DFT results

Crystal; Space group; Functional; Titanium 3d density of states at the Fermi energy per eV per titanium atom; Cobalt 3d density of states at the Fermi energy per eV per cobalt atom; Aluminum 3p density of states at the Fermi energy per eV per aluminum atom
Ti4Co2Al5; P2/m; r²SCAN; 0.56; 0.34; 0.16